First-principles data

r2SCAN run on PtPd8Sn2 (Immm) finished: unit-cell volume = 360.2 Å³, number of atoms in the cell = 22, volume per atom = 16.37 Å³
HSE06 run on Cs2TlSb (P21/m) finished: volume of the unit cell (Z = 2) = 404.4 Å³, volume per atom = 50.55 Å³
r2SCAN run on Ca2Cd4MgNaPd2 (#127) finished: volume of the conventional unit cell (20 atoms) = 450.2 Å³, volume per atom = 22.51 Å³
r2SCAN run on IrPd2Ta (#38) finished: unit cell volume (16 atoms) = 240.8 Å³